Simulation summary

Crystal & Functional & Remark & Result \\
\hline
Cu3Au(111) on HfO2(101) (tetragonal zirconia structure) & r²SCAN+rVV10 & this method failed a lab check: a work of adhesion's change between two substrates & work of separation 0.80 J/m²; work of adhesion (at most twice the metal's surface energy) 0.80 J/m²; contact angle 120 degrees \\
film of CuAu(101) on C54-structured TiSi$_{2}$(010) & r²SCAN+rVV10 & - & work of separation 2.84 J/m²; work of adhesion (at most twice the metal's surface energy) 2.81 J/m²; contact angle 0 degrees; spacing 1.60 Å \\
R3m GeTe(11-20) on Aea2 Si2CN4(100) & r²SCAN+rVV10 & - & work of separation 0.64 J/m²; shortest distance across 1.92 Å; interface dipole -0.85 eV \\
AlN(11$\bar{2}$0) (P6$_{3}$mc) on top of SiO$_{2}$(101) (P4$_{1}$2$_{1}$2), lattice match 2 & r²SCAN+rVV10 & - & work of separation 1.71 J/m²; shortest distance across 1.72 Å; interface dipole 0.486 eV \\
CdTe(110) (F$\bar{4}$3m) on top of MgAs$_{4}$(100) (P4$_{1}$2$_{1}$2) & r²SCAN+rVV10 & - & work of separation 0.333 J/m²; shortest distance across 2.62 Å; interface dipole 0.292 eV \\
AuI(001) (P4$_{2}$/ncm) on top of AlN(10$\bar{1}$0) (P6$_{3}$mc) & r²SCAN+rVV10 & - & work of separation 0.35 J/m²; shortest distance across 3.04 Å; interface dipole -0.28 eV \\
CuGaSe$_{2}$(110) (I$\bar{4}$2d) on top of Ga$_{2}$AsP(100) (P$\bar{4}$m2) [zincblende (110)] & r²SCAN+rVV10 & - & work of separation 1.56 J/m²; shortest distance across 2.21 Å; interface dipole 0.03 eV \\
NaH(100) (Fm$\bar{3}$m) on top of Ca$_{3}$BiN(110) (Pm$\bar{3}$m), lattice match 2 & r²SCAN+rVV10 & - & work of separation 0.399 J/m²; shortest distance across 2.33 Å; interface dipole -0.319 eV \\